{"formula": "HfFeIrAl", "sg": "F-43m, cubic", "xc": "HSE06+SOC", "intrinsic carrier concentration at 900 K [cm^-3]": 4.7e+16}
{"formula": "B20 PdGa", "xc": "r²SCAN+SOC", "remark": "The undoped crystal's own electrons and holes change the coefficient by 10 μV/K or more up to 10²¹ per cm³ at 300 K, up to 10²¹ at 600 K and up to 10²¹ at 900 K, and the second set's often at heavier doping and lower temperature too. Those values hang on the overlap, and on giving electrons and holes the same relaxation time. HSE06 gives these bands no gap", "intrinsic carrier concentration at 300 K [cm^-3]": 2.5e+21, "intrinsic carrier concentration at 600 K [cm^-3]": 2.5e+21, "intrinsic carrier concentration at 900 K [cm^-3]": 2.6e+21}
{"formula": "Sr2Ca2Bi2O", "sg": "I4/mmm", "xc": "r²SCAN+SOC", "remark": "The undoped crystal's own electrons and holes change the coefficient by 10 μV/K or more up to 10¹⁸ per cm³ at 900 K, and the second set's often at heavier doping and lower temperature too. Those values hang on the gap, and on giving electrons and holes the same relaxation time. r2SCAN usually makes a gap too narrow. HSE06 gives these bands a gap of 0.75 eV", "intrinsic carrier concentration at 300 K [cm^-3]": 3.5e+13, "intrinsic carrier concentration at 600 K [cm^-3]": 4.2e+16, "intrinsic carrier concentration at 900 K [cm^-3]": 6.3e+17}
{"formula": "BiRuTe", "sg": "P21/c, monoclinic", "xc": "r²SCAN+SOC", "remark": "The undoped crystal's own electrons and holes change the coefficient by 10 μV/K or more up to 10¹⁹ per cm³ at 600 K and up to 10²⁰ at 900 K, and the second set's often at heavier doping and lower temperature too. Those values, of which some even have their sign reversed, hang on the gap, and on giving electrons and holes the same relaxation time. r2SCAN usually makes a gap too narrow. HSE06 gives these bands a gap of 0.76 eV", "intrinsic carrier concentration at 300 K [cm^-3]": 1e+16, "intrinsic carrier concentration at 600 K [cm^-3]": 1.9e+18, "intrinsic carrier concentration at 900 K [cm^-3]": 1.9e+19}
{"formula": "TiS3", "sg": "Cmcm", "xc": "HSE06+SOC", "intrinsic carrier concentration at 600 K [cm^-3]": 4.3e+15, "intrinsic carrier concentration at 900 K [cm^-3]": 2.2e+17}
{"formula": "NdIrSi3", "sg": "I4mm, tetragonal", "xc": "hybrid DFT (HSE06)", "intrinsic carrier concentration at 300 K [cm^-3]": 3.4e+21, "intrinsic carrier concentration at 600 K [cm^-3]": 3.4e+21, "intrinsic carrier concentration at 900 K [cm^-3]": 3.4e+21}